Computed values

C₁₃H₁₄Co (Pc, monoclinic)
functional: r2SCAN+rVV10
single-crystal elastic constant C11: 23.1 GPa
single-crystal elastic constant C12: 5.3 GPa
single-crystal elastic constant C13: 7.7 GPa
single-crystal elastic constant C22: 31.0 GPa
single-crystal elastic constant C23: 8.4 GPa
single-crystal elastic constant C33: 23.2 GPa